HSE06 hybrid DFT gives a Mg–Si defect pair (Mg_Hf–Si_Hf) in HfZrO4 in No. 7 (an ordered alloy) (remark: some electrons of Mg_Hf–Si_Hf(-4) may be the host's own; Mg_Hf–Si_Hf(-4) may not be converged; shallow levels aren't counted) a most negative thermodynamically stable charge state of -4 e.